Calculated properties

[DFT-HSE06] TiVMoCo in Imm2: volume of the unit cell = 106.8 Å³, number of formula units Z = 2, volume per atom = 13.36 Å³